r2SCAN meta-GGA predicts that CaRh3SnGe (space group No. 187) has a cell volume V of 110.7 Å³ and a number of formula units Z of 1.

r2SCAN meta-GGA predicts that BaMn3S4 (space group P3121) has a cell volume V (Z = 3) of 578.9 Å³.

r2SCAN meta-GGA predicts that Co2Ge3Si (space group No. 39) has a cell volume V of 327.3 Å³ and a number of formula units Z of 4.

PET-OMAD-S (machine-learned potential) gives In6Al2N7As (space group Cm) a cell volume V of 492.7 Å³ and a number of atoms in the cell of 32.

r2SCAN meta-GGA gives In2BP3 (space group No. 119) a cell volume V (Z = 2) of 244.8 Å³.

r2SCAN meta-GGA predicts that AgRuTe4 (space group No. 10) has a cell volume V (Z = 1) of 163.1 Å³ and a volume per atom of 27.19 Å³.

r2SCAN meta-GGA gives Ti4BN2 (space group No. 63) a cell volume V of 307.4 Å³ and a number of formula units Z of 4.

r2SCAN+rVV10 predicts that Ba2HgTe2 (space group No. 129) has a cell volume V (Z = 2) of 394.2 Å³.

r2SCAN meta-GGA gives La2PdAs2 (space group No. 194) a cell volume V of 253.9 Å³ and a number of atoms in the cell of 10.

r2SCAN meta-GGA gives Cs3NpF7 (space group No. 8) a cell volume V of 537.5 Å³, a number of atoms in the cell of 22 and a volume per atom of 24.43 Å³.

PET-OMat-S (machine-learned potential) gives Y3FeAl3Sn2 (space group P-62m) a cell volume V (9 atoms) of 195.8 Å³ and a volume per atom of 21.75 Å³.

r2SCAN+rVV10 predicts that CaCdO2 (space group No. 166) has a cell volume V (hexagonal axes, Z = 3) of 158.2 Å³.